1. Mg3CrHf2N6 in C2/m: DFT-r2SCAN heat of formation -1.35 eV atom⁻¹
2. monoclinic Sr2P2Se6 in No. 14: r2SCAN+rVV10 κ_lat along the a axis at 300 K from the phonon Boltzmann equation in r2SCAN 1.28 W/mK, phonon thermal conductivity along b at 300 K from r²SCAN Boltzmann transport calculations 1.22 W/mK, lattice contribution to the c-axis thermal conductivity at 300 K from Boltzmann transport theory at the r2SCAN level 1.56 W/mK, phonon mean free path at 50% cumulative lattice thermal conductivity at 300 K (BTE, r2SCAN) 28.4 nm, directionally averaged lattice thermal conductivity κl at 300 K for a monoisotopic composition (Peierls–Boltzmann equation, r2SCAN) 1.33 W/mK, 4ph scattering rate Γ_4ph normalised by the total rate for heat-carrying modes at 300 K (BTE with r2SCAN force constants) 7.1 %
3. monoclinic In3Ga2P3Sb2 in No. 8, (010) facet, thickness t = 6.3 Å: DFT-HSE06 mean nearest-neighbor separation 2.491 Å, vertical distance between the film's topmost and bottommost nuclei 5.236 Å, shortest nearest-neighbor distance 2.330 Å
4. tetragonal Y2O2IBr in No. 99: r2SCAN+rVV10 density of states effective mass for electrons 4.0 m0, effective density of states in the conduction band at 300 K 2e+20 cm⁻³, energy separation to the next conduction band 0.19 eV, mh 0.78 m0, valence band DOS mass 4.5 m0, effective density of states at the valence band edge at 300 K 2.4e+20 cm⁻³
5. Pnma CaZrO3(010) on P4/nmm SrTiN2(001): r2SCAN+rVV10 ideal work of separation (W_sep) 2.63 J/m^2, shortest interatomic distance across the interface 2.28 Å, interfacial dipole energy 2.27 eV
6. tetragonal Rb2EuCuCl6 in No. 139: r2SCAN+rVV10 m(Eu) 6.45 μ_B, m(Cu) -0.37 μ_B
7. KNaZnS2 in C2/c: r2SCAN+rVV10 energy above the convex hull 31 meV atom⁻¹, atomization energy per atom 3.18 eV atom⁻¹, ρ_calc 2.65 g/cc
8. Sn3O4 in P21/c, N on O's site, site 4e at 0.1 0.2 0.72: DFT-HSE06 (remark: further charges may be stable) ε(0/-1) − Ev 0.69 eV, Ec − ε(0/-1) 1.82 eV
9. tetragonal Sc10Ge4N3 in No. 139: DFT-r2SCAN L* (CIELAB colour) 69, a* -1, b* -1, chroma (C*ab) 1
10. monoclinic PdV2Se6 in No. 12: r2SCAN+rVV10 unscreened Drude plasma energy 1.88 eV, lowest principal unscreened plasma frequency 0.57 eV, first (lowest) plasmon energy 7.06 eV, solar absorptance at zero transmittance 56 %, luminous transmittance of a 10 nm thick film 30 %, spectral width of the hyperbolic regime 0.00 eV
11. monoclinic La2Ag7Al3 in No. 10: DFT-r2SCAN per-atom electron population of the occupied Al(3p) states 2.6, barycentre of the filled part of the Al 3p band referenced to the Fermi energy -2.84 eV
12. stannite Cu2HgGeS4, lithium incorporated on the mercury sublattice (Li_Hg): r2SCAN with HSE06 band edges ε(0/-1) − Ev 0.04 eV, Ec − ε(0/-1) 1.05 eV